Meep, on r2SCAN run on Tl3O4 in Fd-3m finished: extinction ratio of the wire grid at 365 nm = 4.8 dB, wire-grid transmission for the passed polarisation at 365 nm = 77 %
Meep, on r2SCAN+rVV10 with the gap of G0W0@r2SCAN run on AgLi2Sb in #216, gap: G0W0, wavelength: 365, period: 100, width: 30, height: 150 finished: extinction ratio of the wire grid at 365 nm = 56.6 dB, wire-grid transmission for the passed polarisation at 365 nm = 56 %
Meep, on r2SCAN run on PbSc2Te3Se in Pnma, gap: own, wavelength: 365, period: 100, width: 30, height: 150 finished: extinction ratio of the wire grid at 365 nm = 34.9 dB, wire-grid transmission for the passed polarisation at 365 nm = 64 %